First-principles data

r2SCAN+rVV10 gives monoclinic Sr6PdP [C2/m] a unit cell volume of 698.4 Å³ and a number of atoms in the cell of 16.
MACE-MPA-0 (machine-learned potential) gives rhombohedral Sc2BiAlO6 [R3] a volume of the conventional unit cell (hexagonal axes) of 357.6 Å³ and a number of formula units Z of 3.
PBE gives 2H-CuGaO2 [P63/mmc] a unit cell volume (Z = 2) of 91.49 Å³.
r2SCAN gives hexagonal TiIrGa [P-62m] a cell volume (9 atoms) of 134.8 Å³.
SevenNet-0 (machine-learned potential) predicts that tetragonal Ce2Pt5RhB2 [I4/mmm] has a unit cell volume (Z = 2) of 333.3 Å³.
PBEsol predicts that monoclinic CdWSe4 [P2/c] has a unit-cell volume of 288.6 Å³ and a number of formula units Z of 2.
rev-vdW-DF2 gives W2Sn2S5Se3 [Cm] a unit cell volume of 545.2 Å³ and a number of atoms in the cell of 24.
r2SCAN+rVV10 predicts that tetragonal Na2Ti2OTe2 [I4/mmm] has a unit cell volume of 285.9 Å³ and a number of formula units Z of 2.
r2SCAN gives monoclinic Rb4CO2(C2O4)2 [P2/m] a cell volume V of 325.1 Å³, a number of formula units Z of 1 and a volume per atom of 17.11 Å³.
SevenNet-l3i5 (machine-learned potential) predicts that monoclinic InGaNAs [Pm] has a cell volume of 153.4 Å³ and a number of atoms in the cell of 8.
r2SCAN gives ScTaC2 [C2/m] a unit cell volume of 186.1 Å³ and a number of formula units Z of 4.
r2SCAN+D3(BJ)+SOC predicts that orthorhombic In4Sb3Bi [Amm2] has a unit-cell volume of 568.3 Å³ and a number of formula units Z of 2.